Within r2SCAN+rVV10, orthorhombic WOF3 (space group Cmcm) (+2.4% isotropic strain within the (100) plane) is found to have a min. optical phonon freq. at Γ (imag. as negative) of 105.8 cm^-1.

Within DFT (PBEsol), tetragonal barium orthogermanate (space group I4/mmm) is found to have a min. optical phonon freq. at Γ (imag. as negative) of 102.3 cm^-1, a lattice thermal conductivity at 300 K, averaged over x, y and z of 6.202 W/mK, an in-plane (⊥ c) lattice thermal conductivity at 300 K of 7.075 W/mK and a directionally averaged lattice thermal conductivity at 300 K without isotope scattering of 6.224 W/mK.

Within PBEsol+SOC, rhombohedral NaIF6 (space group R-3) is found to have a min. optical phonon freq. at Γ (imag. as negative) of 36.88 cm^-1.

Within DFT (PBEsol), orthorhombic HfInSn (space group Cmcm) is found to have a min. optical phonon freq. at Γ (imag. as negative) of 62.96 cm^-1.

tetragonal K2FeGeTe4 (space group I-42m) was studied in SevenNet-l3i5+D3(BJ) (machine-learned potential), where its min. optical phonon freq. at Γ (imag. as negative) equals 37.72 cm^-1.

Within PET-OMAD-S (machine-learned potential), TiZn2Sb (space group P4/mmm) is found to have a min. optical phonon freq. at Γ (imag. as negative) of 80.08 cm^-1.

tetragonal AgInGeSe4 (space group I-4) (+0.5% uniaxial deformation along [001]) was studied in DFT (PBEsol), where its min. optical phonon freq. at Γ (imag. as negative) equals 48.55 cm^-1.

Within DFT (PBEsol), trigonal TiGe2O6 (space group P-31m) is found to have a min. optical phonon freq. at Γ (imag. as negative) of 156.1 cm^-1, an average high-frequency dielectric constant of 5.910, a directionally averaged long-wavelength refractive index of 2.431 and a birefringence (ne − no) of 0.111.

Within PET-OMat-S+D3(BJ) (machine-learned potential), monoclinic tetracyanoethylene (space group P2_1/c) (at p = 1.5 GPa) is found to have a min. optical phonon freq. at Γ (imag. as negative) of 63.63 cm^-1.

tetragonal AuZn2AlTe4 (space group I-42m) (lattice fixed to that of AgZn2AlTe4) was studied in rev-vdW-DF2 (remark: doubtful: the pseudopotential, basis or grid may have caused an error), where its min. optical phonon freq. at Γ (imag. as negative) equals -28.68 cm^-1.

Within PET-OMat-S (machine-learned potential), tetragonal Hf4Mn (space group I4/m) is found to have a min. optical phonon freq. at Γ (imag. as negative) of 30.34 cm^-1.

Within PET-OMat-S+D3(BJ) (machine-learned potential), tetragonal ordered SrSe0.8Te0.2 (space group I4/m) is found to have a min. optical phonon freq. at Γ (imag. as negative) of 61.66 cm^-1, a lattice thermal conductivity at 300 K, averaged over x, y and z of 6.755 W/mK, an in-plane (⊥ c) lattice thermal conductivity at 300 K of 6.309 W/mK, a κL,c(300 K) of 7.647 W/mK and a directionally averaged lattice thermal conductivity at 300 K without isotope scattering of 6.924 W/mK.